First-principles data

rhombohedral titanium bismuth manganese oxide TiBiMn₂O₆ [R3] by SevenNet-0 (machine-learned potential) => volume of the conventional unit cell (hexagonal axes, Z = 3) 369.1 Å³
tetragonal strontium cobalt iron oxide Sr₂CoFeO₆ [I4/mmm] by r2SCAN => conventional cell volume 442.4 Å³, number of atoms in the cell 40
rhombohedral cobalt copper silicide Co₂CuSi₄ [R-3m] by r2SCAN => unit cell volume (hexagonal axes, Z = 3) 247.4 Å³, volume per atom 11.78 Å³
monoclinic Pt₅Ni₄ intermetallic [C2/m] by PBEsol => conventional cell volume (Z = 2) 236.7 Å³, volume per atom 13.15 Å³
orthorhombic Hf₃Ir₅ intermetallic [Pbam] by PET-OMAD-S (machine-learned potential) => volume of the conventional unit cell (16 atoms) 256.9 Å³, volume per atom 16.06 Å³
trigonal Hf₂SnS₅Se [P3m1] by PET-OMat-S+D3(BJ) (machine-learned potential) => unit-cell volume (9 atoms) 201.0 Å³
BSe [P-3m1] by HSE06+D3 => volume of the unit cell (4 atoms) 62.36 Å³
cubic Zn₄SO₃ [P-43m] by PBE => unit cell volume (8 atoms) 112.6 Å³, volume per atom 14.08 Å³
rhombohedral strontium bismuth oxide SrBi₂O₄ [R-3m] by r2SCAN+rVV10 => unit cell volume (hexagonal axes, 21 atoms) 400.9 Å³
tetragonal InScPI [P4mm] by LDA => cell volume V 114.3 Å³, number of formula units Z 1
zinc telluride ZnTe by PBE => conventional cell volume 235.9 Å³, number of atoms in the cell 8
benitoite-type BaSi₄O₉ by r2SCAN0 => volume of the conventional unit cell 339.1 Å³, number of atoms in the cell 28, volume per atom 12.11 Å³
trigonal Cd₃Se₂Te [P3m1] by r2SCAN+SOC => unit cell volume (6 atoms) 185.3 Å³
rhombohedral ordered Ga₀.₅Al₀.₅P [R-3m] by PBEsol => unit-cell volume (hexagonal axes, 24 atoms) 494.4 Å³
Sc2Ag2Al [Cmmm] by PBEsol => unit cell volume 187.4 Å³, number of formula units Z 2, volume per atom 18.74 Å³
monoclinic Na₂BiSbO₆ [P2₁/c] by r2SCAN => unit-cell volume (Z = 2) 242.0 Å³